Computed values

crystal, space group, system, functional, remark, result, measured
monoclinic AgC5O3NH4S, "C2, no. 5", electrons as charge carriers, HSE06 with spin–orbit coupling, -, Seebeck coefficient at 900 K (doping 1e+18 per cm³) -796 μV/K; Seebeck coefficient at 900 K (doping 1e+19 per cm³) -598 μV/K; Seebeck coefficient at 900 K (doping 1e+20 per cm³) -399 μV/K; Seebeck coefficient at 900 K (doping 1e+21 per cm³) -198 μV/K, -
Rb2GdTbTe4, P-3m1, -, r2SCAN+rVV10, -, electron mass (in the ab plane) 0.54 m_e; electron mass (along c) 0.72 m_e, -
monoclinic H22N2O6P2Si6, "P21/c, no. 14", -, vdW-DF-C09, doubtful, electron effective mass 1.94 electron masses, -
orthorhombic La2SiZn, "Pmc21, no. 26", -, HSE, -, density of states within about 0.2 eV of the Fermi level 0.852 states/eV per atom, -
C-type FeO9P3, -, -, r2SCAN+U, -, bulk over shear modulus 1.16; longitudinal sound speed 6.34 km/s; transverse sound speed 4.01 km/s; mean sound speed 4.42 km/s; Debye temperature 570 K; minimum lattice thermal conductivity 1.5 W/(m K), -
monoclinic O5PbSe2, "P21/c, no. 14", -, r²SCAN, -, highest phonon frequency 876 cm-1; highest longitudinal phonon frequency at gamma 876 cm-1; mean phonon frequency 315 cm-1; Debye temperature of the mean phonon frequency 604 K; widest phonon gap 124 cm-1; zero point energy 58.5 meV/atom, -
rhombohedral Au4CuIn2Sr, "R-3m, no. 166", -, r²SCAN, -, states at Fermi level with spin-orbit coupling 0.34 per eV per atom, -
rhombohedral AgBi2S6Sb, "R3, no. 146", -, r2SCAN+rVV10, -, "electrons per atom (filled shells, Ag 4d) 9.8; band centre from the valence band top (filled shells, Ag 4d) -3.20 eV; electrons per atom (filled shells, Bi 6s) 2.0; band centre from the valence band top (filled shells, Bi 6s) -10.11 eV; electrons per atom (filled shells, Bi 6p) 2.1; electrons per atom (filled shells, Sb 5s) 1.4", -
orthorhombic Al2Ca3Ga9, "Immm, no. 71", -, r²SCAN, -, nearest neighbours (Ga–Ga) 2.54 Å; nearest neighbours (Ga–Al) 2.64 Å; nearest neighbours (Ca–Ga) 3.13 Å, -
LiHgNpCl6, P312, -, r2SCAN+rVV10, -, electron mass (in the ab plane) 0.93 m_e; electron mass (along c) 0.72 m_e, -
tetragonal FePd9Te2, "P4/mmm, no. 123", -, r²SCAN, -, states at Fermi level with spin-orbit coupling 0.78 per eV per atom, -
tetragonal Al5SrY4, "P4/mmm, no. 123", -, r²SCAN, -, bulk modulus 56 GPa, -
orthorhombic CuGeO3, "Pmma, no. 51", "neutral germanium vacancy, under germanium-rich conditions", r2SCAN+rVV10, -, unrelaxed formation energy 10.77 eV, -
trigonal CN5Zr6, "P-31m, no. 162", -, GGA-PBEsol, -, lowest optical phonon at the zone centre (negative if imaginary) 180.2 cm⁻¹; resistivity from phonons at 300 K (in the basal plane) 29.48 μΩ cm; resistivity from phonons at 300 K (along c) 13.67 μΩ cm; electron-phonon coupling constant λ 0.375; electrons' mean free path at 300 K 8.848 nm, -
rhombohedral Ga4NiPd2Y, "R-3m, no. 166", -, r²SCAN, -, permittivity at 633 nm (ε1) -2.4; permittivity at 633 nm (ε2) 14, -
PrMg5Hg2, Immm, -, r²SCAN, -, volume 23.9 Å³ per atom, -
HgCd3Te4, I-42m, "(001) surface, ending in half a plane of Cd over 2 Te, from the bulk band edges", r2SCAN+rVV10, -, surface ionization energy 5.18 eV, -
rhombohedral CaO6Sc2Ti, "R3, no. 146", thulium replacing calcium, r2SCAN with HSE06 band edges, further charges may be stable, zero phonon line (hole capture at charge 0) 4.11 eV; relaxation energy (hole capture at charge 0) 0.92 eV; mean phonon energy (hole capture at charge 0) 71 meV; lower bound on the Huang Rhys factor (hole capture at charge 0) 13.0; classical barrier to nonradiative capture (hole capture at charge 0) 2.76 eV; emission peak if radiative (hole capture at charge 0) 3.19 eV, -
monoclinic As4Ba2Cu2U, "C2/m, no. 12", -, r2SCAN+rVV10, -, field gradient Vzz (Ba) -5.38 ×10²¹ V/m²; field gradient's asymmetry (Ba) 0.06; quadrupole coupling size (Ba) 30.7 MHz; highest NQR line (Ba) 15.4 MHz; field gradient Vzz (Cu) -2.21 ×10²¹ V/m²; field gradient's asymmetry (Cu) 0.17, -
R-3m SrSn2As2(0001) on Pm-3m ScF3(110), -, -, r2SCAN+rVV10 with HSE06 band edges, this method failed a lab check: a barrier's change between two metals on one substrate, electron barrier 0.913 eV; hole barrier 7.88 eV, -
monoclinic NbRuTa3, "C2/m, no. 12", -, r²SCAN, -, permittivity at 633 nm (ε1) -5.3; permittivity at 633 nm (ε2) 29, -
K2TaNbO6, Cm, -, GGA-PBEsol, -, lowest optical phonon at the zone centre (negative if imaginary) 78.00 cm⁻¹; mean electronic relative permittivity 5.513; long-wavelength refractive index (mean over directions) 2.348, "KTa0.5Nb0.5O3 (alloy): refractive index 2.275 (film, at 488 nm)"
Sc2AuS, Cmcm, -, r²SCAN, -, resistivity times mean free path along worst axis 64.5 ×10⁻¹⁶ Ω m², -
P63/mmc Tb(0001) on P41212 MgAs4(100), -, -, r2SCAN+rVV10, this method failed a lab check: work of separation, work of separation 2.24 J/m², -
denningite-type CuMnO10Te4, -, -, r2SCAN+U, -, electron effective mass 37.00 electron masses, -
Al6Ge5, R-3c, "As on Ge's site, site 12c at 0 0 0.14", HSE, -, transition level above valence band (+1/0) 0.83 eV; transition level below conduction band (+1/0) 0.00 eV, -
tetragonal CdFe2PSi, "I4mm, no. 107", -, MACE-MPA-0 (machine-learned potential), -, lowest optical phonon at the zone centre (negative if imaginary) 101.1 cm⁻¹, -
HfIr2Au, P4/mmm, -, r²SCAN, -, plasma frequency 4.32 eV; rms Fermi velocity 3.81 ×10⁵ m/s; resistivity times mean free path 11.3 ×10⁻¹⁶ Ω m²; lowest plasma frequency 3.85 eV; highest plasma frequency 4.53 eV; resistivity times mean free path along best axis 10.5 ×10⁻¹⁶ Ω m², -
braunite (Mn7O12Si), -, -, r2SCAN+U, -, bulk over shear modulus 2.75; longitudinal sound speed 7.54 km/s; transverse sound speed 3.73 km/s; mean sound speed 4.19 km/s; Debye temperature 569 K; minimum lattice thermal conductivity 1.7 W/(m K), -
monoclinic Cs3GaP2, "P21/c, no. 14", "silicon replacing gallium (site 1 of 2), 1 out of 8", revTPSS, -, net spin moment of the cell 1 μB; largest spin moment on one atom 0.123 μB, -
tetragonal CuMg2Pt4Si3, "P-4m2, no. 115", -, r²SCAN, -, interband ε2 (0.5 eV) 80; interband ε2 (0.75 eV) 66; interband ε2 (1 eV) 51; interband ε2 (1.25 eV) 30; interband ε2 (1.5 eV) 30; interband ε2 (2 eV) 17, -
RbFeMo2O8, P-3m1, -, r2SCAN with spin–orbit coupling, -, magnetic anisotropy constant 0.028 MJ/m³; magnetic anisotropy energy 0.037 meV per magnetic atom, -